{"compound": "K₂Pt(CN)₆", "space_group": "P3̄1m, #162", "method": "DFT (r2SCAN)", "√⟨u_c²⟩ of K at 298 K [Å]": 0.209, "rms displacement of K perpendicular to c at 298 K [Å]": 0.181, "√⟨u_c²⟩ of Pt at 298 K [Å]": 0.139, "rms displacement of Pt perpendicular to c at 298 K [Å]": 0.158, "√⟨u_c²⟩ of C at 298 K [Å]": 0.178, "rms displacement of C perpendicular to c at 298 K [Å]": 0.184}
{"compound": "Ca₂PdAl₇", "space_group": "P4̄m2, #115", "method": "DFT (r2SCAN)", "electron occupation of the 4d subshell per palladium atom": 9.4, "occupied Pd 4d band center relative to the Fermi level [eV]": -3.42, "electron occupation of the 3p subshell per aluminum atom": 2.4, "occupied Al 3p band center relative to the Fermi level [eV]": -3.02}
{"compound": "Y₂IrPt₃Ge₄", "space_group": "P4̄m2, #115", "method": "DFT (r2SCAN)", "remark": "metallic, and in good metals electrons carry most of the heat", "B/G ratio": 3.21, "longitudinal sound velocity v_L [km s⁻¹]": 4.39, "shear-wave speed c_s [km s⁻¹]": 2.06, "average sound speed v_avg [km s⁻¹]": 2.32, "Debye temperature T_D [K]": 263, "minimum lattice thermal conductivity [W/m-K]": 0.69}
{"compound": "CoAu₂(CN)₈·8H₂O", "space_group": "P1̄, #2", "method": "hybrid DFT (HSE06)", "calculated minimum direct energy gap [eV]": 4.04, "calculated band gap in the presence of spin-orbit coupling [eV]": 4.03}
{"compound": "SrMg₂Sb₂(0001) [P3̄m1] covered by silver chloride (100) [Fm3̄m]", "method": "r2SCAN+rVV10", "separation work [J m⁻²]": 1.05, "minimum interfacial distance [Å]": 2.44, "dipole-induced potential shift at the interface [eV]": 1.01}
{"compound": "HfTaW₂Si₂", "space_group": "Fmm2, #42", "system": "neutral vacancy on the Hf sublattice, 36-atom cell", "method": "DFT (LDA)", "density of electronic states g(E) within roughly 0.4 eV on either side of the Fermi level [states/eV per atom]": 0.670}
{"compound": "P42/mnm Bi2MgO6(110) on Fd-3m Si(110)", "method": "r2SCAN+rVV10", "separation work [J m⁻²]": 4.35, "minimum interfacial distance [Å]": 1.60}
{"compound": "C₈H₁₀CdK₂N₂", "space_group": "C2/c, #15", "method": "r2SCAN+rVV10", "zz component of the Cd electric-field-gradient tensor in its principal axis system [×10²¹ V/m²]": 3.25, "EFG asymmetry (Cd)": 0.56, "zz component of the N electric-field-gradient tensor in its principal axis system [×10²¹ V/m²]": -7.50, "EFG asymmetry (N)": 0.07, "abs(C_Q) for N [MHz]": 3.71, "highest N NQR frequency [MHz]": 2.85}
{"compound": "Hf2Ta2CN3", "space_group": "P-3m1", "method": "hybrid DFT (HSE06)", "density of electronic states g(E) within roughly 0.4 eV on either side of the Fermi level [states/eV per atom]": 0.249}
{"compound": "Pb₅GeO₈", "space_group": "P1̄, #2", "system": "-2% biaxial strain in the (001) plane", "method": "rev-vdW-DF2", "remark": "doubtful", "harmonic mean of the directional hole effective masses [m_0]": 1.643}
{"compound": "Cu₂HgSnTe₂Se₂", "space_group": "Fmm2, #42", "method": "r2SCAN+SOC", "formation energy per atom [eV per atom]": -0.2}
{"compound": "Y3CuSiS7", "space_group": "P63", "system": "Zr on Y's site", "method": "hybrid DFT (HSE06)", "remark": "further charges may be stable", "transition level ε(0/1+) measured from the VBM [eV]": 1.97, "transition level ε(0/1+) measured down from the CBM [eV]": 0.78}